Simulation summary

## K3Mg2F7 (space group I4/mmm)
G0W0+BSE results
exciton binding energy (lowest direct state): 2.004 eV
first bright exciton energy E_X: 9.669 eV
absorption edge at α = 10 μm⁻¹: 9.466 eV
power reflection coefficient at 589 nm: 2.839 %
refractive index at 589 nm: 1.405
refractive index at 193 nm: 1.475

## RbSrVCl6 (space group P312)
r²SCAN+U+rVV10 results
hole eff. mass (ab plane): 14 m0
hole eff. mass (c direction): 13 m0

## MgLaAgSiGe (space group C222_1)
r2SCAN results
theoretical density: 5.895 g cm⁻³
mean nearest-neighbor separation: 2.687 Å
cell length a: 6.118 Å
unit-cell parameter b: 11.20 Å
c-axis lattice parameter: 6.114 Å
average nearest-neighbor distance around Si (CN = 5): 2.605 Å

## SnGeSi4 (space group P3m1), -0.8% [0001] uniaxial strain
PBEsol results
remark: without LO-TO splitting
maximum zone-center phonon frequency (no LO-TO splitting): 484 1/cm